Simulation summary

Na2BaS2 in I4/mmm | PBEsol | lowest q = 0 optical phonon frequency ν_opt (minus sign if imaginary): 39.18 1/cm | average electronic part of the relative permittivity: 4.887 | orientationally averaged refractive index in the long-wavelength limit: 2.211 | linear birefringence (e-ray index minus o-ray index): 0.025
NbTaAs2 in Imm2, (001)-plane biaxial strain: -1.2% | r2SCAN | lowest q = 0 optical phonon frequency ν_opt (minus sign if imaginary): 134.2 1/cm
CuRu2Mo3 in P4/mmm | PBEsol | lowest q = 0 optical phonon frequency ν_opt (minus sign if imaginary): 93.57 1/cm | ρab (phonon-limited, 300 K): 14.60 μΩ-cm | 300 K lattice-scattering resistivity along c: 32.26 μΩ-cm | λe-ph: 0.814 | electron mean free path at 300 K: 3.918 nm
MgCa2Te3 in P-3m1 | LDA | lowest q = 0 optical phonon frequency ν_opt (minus sign if imaginary): 70.27 1/cm
Al4GaP4As in R3m | r2SCAN | lowest q = 0 optical phonon frequency ν_opt (minus sign if imaginary): 60.53 1/cm | orientation-averaged phonon thermal conductivity at 300 K: 49.24 W/(m·K) | in-plane (⊥ c) lattice thermal conductivity at 300 K: 58.48 W/(m·K) | κph ∥ c at 300 K: 30.77 W/(m·K) | average κL at 300 K (isotopically pure): 49.86 W/(m·K)
Cd3Se2Te in P3m1, +3% biaxial strain in the (0001) plane | r2SCAN | lowest q = 0 optical phonon frequency ν_opt (minus sign if imaginary): 20.54 1/cm
In2BP3 in I-4m2 | PBEsol | lowest q = 0 optical phonon frequency ν_opt (minus sign if imaginary): 51.71 1/cm
Al4Ru5W in P4/mmm | HSE06 | lowest q = 0 optical phonon frequency ν_opt (minus sign if imaginary): 71.10 1/cm
Al4Rh3Ru in P4/mmm, keeping the RuCo3Al4 lattice | PBEsol | lowest q = 0 optical phonon frequency ν_opt (minus sign if imaginary): 117.5 1/cm
1T-niobium(IV) telluride in P-3m1 | HSE06+D3(BJ) | lowest q = 0 optical phonon frequency ν_opt (minus sign if imaginary): 122.4 1/cm
Al6Ga2Co in P-62m | PBEsol | lowest q = 0 optical phonon frequency ν_opt (minus sign if imaginary): 95.99 1/cm
rocksalt titanium monocarbide, -0.75% uniaxial strain parallel to [001] | PET-MAD-S 1.6 (machine-learned potential) | lowest q = 0 optical phonon frequency ν_opt (minus sign if imaginary): 464.5 1/cm
PbBrI in R-3m, at 3 GPa | SevenNet-0+D3(BJ) (machine-learned potential) | lowest q = 0 optical phonon frequency ν_opt (minus sign if imaginary): 23.67 1/cm
Lu5In in P4/mmm | SevenNet-0 (machine-learned potential) | lowest q = 0 optical phonon frequency ν_opt (minus sign if imaginary): 26.52 1/cm
PdLaSi in I4_1md, [110] axis strained by +2.25%, remaining dimensions unchanged | PET-OMat-S (machine-learned potential) | lowest q = 0 optical phonon frequency ν_opt (minus sign if imaginary): 62.40 1/cm
PtRhGe in F-43m | LDA | lowest q = 0 optical phonon frequency ν_opt (minus sign if imaginary): 188.1 1/cm
Hf3S2Se3Te in P3m1, (0001)-plane biaxial strain: -1.6% | r2SCAN+D3(BJ) | lowest q = 0 optical phonon frequency ν_opt (minus sign if imaginary): 17.61 1/cm
Ti3SbGa2N2 in P3m1 | PBEsol | lowest q = 0 optical phonon frequency ν_opt (minus sign if imaginary): -57.76 1/cm
TlAlO2 in P63/mmc | vdW-DF2 | lowest q = 0 optical phonon frequency ν_opt (minus sign if imaginary): -36.57 1/cm
MoCs2OF5 in I4mm | r2SCAN | lowest q = 0 optical phonon frequency ν_opt (minus sign if imaginary): 55.85 1/cm
zinc aluminum sulfide in R-3m | rVV10 | lowest q = 0 optical phonon frequency ν_opt (minus sign if imaginary): 53.42 1/cm
Al2In3AsSb4 in R3m, keeping the In3Ga2AsSb4 lattice | PET-OMAD-S (machine-learned potential) | lowest q = 0 optical phonon frequency ν_opt (minus sign if imaginary): 27.45 1/cm
BeHg3S2Te2 in R3m, on the lattice of BeCd3S2Te2 | PBEsol | lowest q = 0 optical phonon frequency ν_opt (minus sign if imaginary): 12.16 1/cm
Mo2NbHfC4 in Pmm2 | PBEsol | lowest q = 0 optical phonon frequency ν_opt (minus sign if imaginary): 67.47 1/cm
GePb9 in R3m | r2SCAN | lowest q = 0 optical phonon frequency ν_opt (minus sign if imaginary): 13.48 1/cm
MgP2 in Pna2_1 | PET-OMat-S+D3(BJ) (machine-learned potential) | lowest q = 0 optical phonon frequency ν_opt (minus sign if imaginary): 59.75 1/cm | orientation-averaged phonon thermal conductivity at 300 K: 7.578 W/(m·K) | average κL at 300 K (isotopically pure): 7.636 W/(m·K)
NiFe4 in I4/m | EAM (force field) | lowest q = 0 optical phonon frequency ν_opt (minus sign if imaginary): 178.8 1/cm
Al3P2Sb in P-4m2 | HSE06 | lowest q = 0 optical phonon frequency ν_opt (minus sign if imaginary): 55.94 1/cm
NiTiGe in P-6m2, keeping the TiIrGe lattice | SevenNet-0 (machine-learned potential) | lowest q = 0 optical phonon frequency ν_opt (minus sign if imaginary): 105.8 1/cm
SnPbTeSe in P2_1/m, under +2.4% shear between [100] and [010] | PBEsol | lowest q = 0 optical phonon frequency ν_opt (minus sign if imaginary): 29.15 1/cm
BaSbAsO6 in P312 | HSE06 | lowest q = 0 optical phonon frequency ν_opt (minus sign if imaginary): 92.15 1/cm
AlLuY2S6 in R3, keeping the Y2ScAlS6 lattice | r2SCAN | lowest q = 0 optical phonon frequency ν_opt (minus sign if imaginary): 89.40 1/cm | average electronic part of the relative permittivity: 6.097 | orientationally averaged refractive index in the long-wavelength limit: 2.469 | linear birefringence (e-ray index minus o-ray index): -0.022